Simulation summary

Compound	Space group	Method	Remark	Result
TaV2	Cmcm	HSEsol+SOC	-	unit cell volume (12 atoms) 173.2 Å³; volume per atom 14.43 Å³
wurtzite boron nitride	-	DFT (r2SCAN)	-	unit cell volume (4 atoms) 23.58 Å³
L12 Pt3Zn	Pm-3m	AM05	-	unit cell volume (Z = 1) 57.82 Å³
Ba2HfMnO6	P4/mmm	SevenNet-l3i5 (machine-learned potential)	not the ground state	unit cell volume 137.9 Å³; number of atoms in the cell 10
Pr3UN4	P2/c	r²SCAN+rVV10	-	unit cell volume 264.2 Å³; number of formula units Z 2; volume per atom 16.51 Å³
Tl2H2I3Br	Fmm2	PET-OMat-S (machine-learned potential)	-	unit cell volume (32 atoms) 1105 Å³
Ni3CuSn2	P-6m2	DFT (r2SCAN)	-	unit cell volume 83.63 Å³; number of atoms in the cell 6
Ge2Sc2S2Te3	R3m	rVV10	-	unit cell volume (hexagonal axes) 715.6 Å³; number of formula units Z 3
AlB2-type TiB2	P6/mmm	PET-OMat-S (machine-learned potential)	-	unit cell volume (3 atoms) 25.71 Å³
TlGa2(BO3)3	P-62c	r²SCAN+rVV10	-	unit cell volume 284.7 Å³; number of atoms in the cell 30; volume per atom 9.490 Å³
Be4CdS5	P3m1	hybrid DFT (HSE06)	-	unit cell volume (20 atoms) 323.8 Å³
Na2AgBiSb2	P-4m2	DFT-PBEsol	-	unit cell volume 170.3 Å³; number of formula units Z 1
ThIrSb	F-43m	DFT (r2SCAN)	-	unit cell volume 305.8 Å³; number of atoms in the cell 12
Ra2SmBiO6	Fm-3m	DFT (r2SCAN)	-	unit cell volume (Z = 4) 677.6 Å³; volume per atom 16.94 Å³
SnBiSbTe4	R3m	rev-vdW-DF2	-	unit cell volume (hexagonal axes) 700.3 Å³; number of atoms in the cell 21
Ca2TiPbO6	P4/mmm	RPBE	-	unit cell volume 139.6 Å³; number of formula units Z 1